Computed values

Task: estimate the r2SCAN meta-GGA result for BiGaO3 (Pcca).
Answer: longest Ga bond length in the first coordination shell 1.868 Å